| formula | symmetry | theory | remark | result |
|---|---|---|---|---|
| RbPrHP3O10 | P-1 | r2SCAN shifted to the HSE06 gap | 4f levels left out | onset of direct absorption at 1 per μm 7.84 eV; calculated onset above band gap 0.49 eV; onset of direct absorption at 10 per μm 8.32 eV; direct absorption at 589 nm 0.00 per μm; efficiency of an ideal solar cell 0.5 μm thick by direct absorption 0.0 % |
| Na4(BH4)3Br | P2/c | r2SCAN+rVV10 | - | shear modulus 14 GPa; Young's modulus 36 GPa |
| Bi3In5S12 | C2/m, #12 | r2SCAN + spin-orbit coupling | - | undoped Seebeck coefficient (900 K) -556 μV/K |
| IrIn3 | P42/mnm | r2SCAN | - | resistivity times mean free path along worst axis 56.5 ×10⁻¹⁶ Ω m² |